According to PET-MAD-S 1.6 (machine-learned potential), KAgSnF6 (F-43m) has a unit cell volume (36 atoms) of 665.4 Å³.
According to PBEsol, ordered Ta₀.₆Nb₀.₄C (Immm) has a unit cell volume (20 atoms) of 219.4 Å³.
At the r2SCAN level, CsKAgSbCl₆ (F4̄3m) shows a volume of the unit cell (Z = 4) of 1209 Å³.
According to LDA, Co₂Si (dicobalt silicide) (Fm3̄m) has a cell volume V (Z = 4) of 137.4 Å³.
According to LDA, L12 MnZn3 (Pm-3m) (remark: not the ground state; doubtful) has a cell volume V of 48.18 Å³ and a number of atoms in the cell of 4.
According to PBEsol, Sc2Ti2SiGe (Imma) has a volume of the conventional unit cell of 427.3 Å³ and a number of atoms in the cell of 24.
At the r2SCAN+rVV10 level, Ti₂CN₄ (P3) shows a conventional cell volume (70 atoms) of 862.4 Å³.
According to LDA, Fe2Si (P-3m1) has a cell volume V (6 atoms) of 61.04 Å³.
At the r2SCAN level, LaMg2Ag (Fm-3m) shows a unit cell volume of 380.3 Å³ and a number of atoms in the cell of 16.
At the CHGNet 0.3.0 (machine-learned potential) level, LaPd₂Si₂ (I4/mmm) shows a cell volume (10 atoms) of 185.1 Å³ and a volume per atom of 18.51 Å³.
At the PBEsol level, Be3Zn2Se2Te3 (R3m) shows a cell volume V (hexagonal axes, 30 atoms) of 666.8 Å³.
At the PET-OMAD-S (machine-learned potential) level, CdNb₂O₆ (cadmium metaniobate) (C2/m) shows a unit cell volume (Z = 2) of 238.3 Å³.
At the PBEsol level, Mg₂Cd₃ZnSe₆ (C222) shows a cell volume (24 atoms) of 634.1 Å³ and a volume per atom of 26.42 Å³.
According to PBE, HfZr3N4 (P-6m2) has a cell volume of 96.18 Å³ and a number of formula units Z of 1.
At the r2SCAN-L level, Ba₂Pd (I4/mmm) shows a unit cell volume (6 atoms) of 242.0 Å³.
According to r2SCAN, Zr₈Rh₄B₁₉ (P3̄m1) has a volume of the conventional unit cell of 323.9 Å³, a number of formula units Z of 1 and a volume per atom of 10.45 Å³.
At the PBEsol level, Mg4RhNi (P4/mmm) shows a unit cell volume of 99.68 Å³ and a number of formula units Z of 1.
According to r2SCAN+D3(BJ)-ATM+SOC, NbZrCN (Pmm2) has a unit cell volume (8 atoms) of 92.58 Å³.
At the HSE06 level, Pt₂ZnPb₂ (P3̄m1) shows a unit cell volume (5 atoms) of 109.2 Å³.
According to r2SCAN0, Ba₃V₄O₁₃ (C2/c) has a volume of the conventional unit cell (80 atoms) of 1335 Å³.
According to rev-vdW-DF2, HfSnPtS6 (P312) has a cell volume V (Z = 1) of 198.2 Å³.
At the N12 level, Ti₂AlRh (P4/mmm) shows a unit cell volume of 59.28 Å³, a number of formula units Z of 1 and a volume per atom of 14.82 Å³.
At the HSE06 level, BaW₂O₆ (C2/m) shows a unit cell volume (18 atoms) of 271.4 Å³.
At the r2SCAN+D3(BJ) level, Si₂H₄O₂SSe (Pc) shows a volume of the unit cell (Z = 2) of 281.3 Å³.